Simulation summary

HSE06 run on La3Co7Pd2 (R-3m) finished: magnetic moment = 11.12 μB/formula unit
LDA run on Ti4ZnGe7 (I-4m2) finished: magnetic moment = 0.00 μB/formula unit
r2SCAN run on TlCu7Se4 (Cm) finished: magnetic moment = 0.00 μB/formula unit
r2SCAN run on LiAmF4 (I41/a) finished: magnetic moment = 0.00 μB/formula unit
GAM run on Ir2Co3 (I4/mmm) (remark: another spin order may be lower) finished: magnetic moment = 5.76 μB/formula unit
HSE06 run on Mn2Fe2PdNi3 (C2/m) finished: magnetic moment = 0.13 μB/formula unit
PBEsol run on Ru3AlCo3 (R3m) (remark: not the ground state) finished: magnetic moment = 3.73 μB/formula unit
B3LYP run on pyrite-type nickel diselenide (Pa-3) (remark: in its own antiferromagnetic order) finished: magnetic moment = 0.00 μB/formula unit
PBE run on perovskite potassium trifluorocobaltate(II) finished: magnetic moment = 0.00 μB/formula unit
r2SCAN+U run on Mn2VO3(PO4) (Cm) finished: magnetic moment = 10.00 μB/formula unit
PBEsol+SOC run on Hf3VS4Se4 (P-3m1) (remark: another spin order may be lower) finished: magnetic moment = 1.05 μB/formula unit
r2SCAN run on LiPb2OsO6 (I4/m) finished: magnetic moment = 0.00 μB/formula unit